Computed values

According to r²SCAN, CuAgCdSnS2Se2 (space group P1) has an avg. distance from Cu to its 4 NNs of 2.355 Å.